DFT results

With r²SCAN, we obtain for CsP4N7 in Pnma, no. 62 a field gradient Vzz (Cs) of -6.88 ×10²¹ V/m², a field gradient's asymmetry (Cs) of 0.04, a quadrupole coupling size (Cs) of 0.571 MHz and a highest NQR line (Cs) of 0.122 MHz.